| Crystal | Symmetry | System | Theory | Remark | Result |
|---|---|---|---|---|---|
| CuAlBPN4 | I-4 | - | r²SCAN+rVV10 | - | calculated density 4.58 g/cm3; cohesive energy per atom 5.46 eV/atom |
| Ti<sub>4</sub>Cr<sub>4</sub>Si<sub>7</sub> | No. 139 | - | DFT-r2SCAN | - | Fermi-level DOS projected onto Ti 3d orbitals (per eV per Ti atom) 1.02; Fermi-level DOS projected onto Cr 3d orbitals (per eV per Cr atom) 0.73; Fermi-level DOS projected onto Si 3p orbitals (per eV per Si atom) 0.12 |
| HfNbMnCo | F-43m | (110) surface, 8.7 Å film | SevenNet-0 (machine-learned potential) | - | surface energy per unit area 1.85 J m⁻² |
| Al3W2Mo | P2/m | - | DFT-PBEsol | - | volume per atom 15.3 Å³/atom |
| cubic perovskite CsCaBr3 | Pm-3m | - | r²SCAN+rVV10 | - | Pugh's ratio B/G 1.78; longitudinal wave speed c<sub>L</sub> 3.36 km/s; speed of sound (transverse waves) 1.90 km/s; Debye-averaged speed of sound 2.12 km/s; T<sub>Debye</sub> 191 K; lower limit of lattice thermal conductivity 0.36 W/(m K) |
| WPd<sub>6</sub>Cu | No. 123 | - | DFT-r2SCAN | - | free-carrier plasma frequency 3.25 eV; √⟨v_F²⟩ 3.73 ×10⁵ m/s; ρλ 19.6 ×10⁻¹⁶ Ω m²; smallest intraband plasma frequency 3.03 eV; maximum Drude plasma frequency 3.36 eV; ρλ along the most favorable axis 19.4 ×10⁻¹⁶ Ω m² |
| a-LaAlO<sub>3</sub> | - | F replacing O (FO) | DFT-HSE06 | this method missed its lab check; a learned potential made the glass; only 3 of 6 sites gave a value | spread (1σ) across sites of the vertical defect level above E<sub>v</sub> for charge -1 to 0 0.41 eV |
| Mg2PtAl3 | P63/mmc | - | DFT-r2SCAN | - | position of the reflectivity dip 690 nm; reflectance at the dip minimum 57 % |
| Cu<sub>2</sub>GeS<sub>3</sub> (copper germanium sulfide) | No. 36 | - | r²SCAN with spin–orbit coupling | - | VB split-off energy 0.051 eV; spin splitting ΔE<sub>VB</sub> 18 meV; valence-band spin-splitting constant 0.38 eV Å; conduction-band spin splitting 0.00 meV; spin-splitting strength α in the conduction band 0.07 eV Å |
| Fm-3m MgS (100) on a R3m GeTe (11-20) substrate | - | - | r²SCAN+rVV10 | - | work per unit area to separate the interface into two free surfaces 0.331 J m⁻²; shortest interatomic distance across the interface 3.21 Å; interfacial dipole -0.0519 eV |
| Ba3AmTa2O9 | P-3m1 | - | DFT-r2SCAN | - | per-atom electron population of the occupied Ba(5p) states 5.9; band center ε_5p − E<sub>F</sub> of occupied Ba states -14.58 eV; per-atom electron population of the occupied Am(6d) states 1.1; band center ε_6d − E<sub>F</sub> of occupied Am states -5.91 eV; per-atom electron population of the occupied Am(5f) states 6.7; band center ε_5f − E<sub>F</sub> of occupied Am states -0.33 eV |
| Sc<sub>4</sub>TaP<sub>5</sub> | No. 71 | - | DFT-PBEsol | - | E<sub>form</sub> -1.37 eV/atom |
| Ir<sub>4</sub>Ge<sub>5</sub> | No. 116 | - | DFT-r2SCAN | - | calculated density 12.9 g/cm3 |
| Sr<sub>4</sub>SbAsO | No. 107 | - | r²SCAN with spin–orbit coupling | - | Seebeck coefficient S of the undoped material at 900 K -304 uV/K |
| In<sub>2</sub>Ga<sub>2</sub>NSb<sub>3</sub> | No. 156 | - | PET-MAD-S 1.6 (machine-learned potential) | - | lowest optical-branch frequency at the BZ center (negative for an imaginary mode) 33.70 cm^-1 |
| Ba<sub>2</sub>PtAs<sub>2</sub> | No. 12 | - | r²SCAN+rVV10 | - | N(E<sub>F</sub>) with SOC 0.39 per eV per atom |